DFT results

- tricalcium dinitride in P-3m1, No. 164: PBEsol unit cell volume (5 atoms) 84.28 Å³
- CaSe2 in C2/c, No. 15: LDA unit cell volume (12 atoms) 288.6 Å³, volume per atom 24.05 Å³
- Ba3Sc2O5Se in P4/mmm, No. 123: r²SCAN unit cell volume (Z = 1) 200.6 Å³
- CsCl-type CoSi in Pm-3m: PBEsol volume of the conventional unit cell 20.86 Å³, number of formula units Z 1
- TaBTe in R-3m, No. 166: r²SCAN+rVV10 unit cell volume (hexagonal axes, Z = 6) 303.8 Å³
- CsRbPt3S4 in Fmm2, No. 42: PET-OMat-S (machine-learned potential) unit cell volume 995.9 Å³, number of formula units Z 4
- tantalum oxydichloride in C2/m, No. 12: r²SCAN volume of the unit cell (16 atoms) 337.6 Å³
- TaNb3N4 in P-6m2, No. 187: r²SCAN volume of the unit cell 86.81 Å³, number of formula units Z 1
- GaCoF6 in R-3, No. 148: r²SCAN cell volume (hexagonal axes, Z = 3) 279.5 Å³, volume per atom 11.65 Å³
- CdP4 in P21/c: PET-MAD-S 1.6 (machine-learned potential) unit cell volume (Z = 2) 207.3 Å³
- Hf3Mo3CN5 in P3m1, No. 156: MACE-MPA-0 (machine-learned potential) unit-cell volume 133.8 Å³, number of formula units Z 1, volume per atom 11.15 Å³
- palladium in Fm-3m, No. 225: GFN1-xTB (tight binding) volume of the conventional unit cell (4 atoms) 63.26 Å³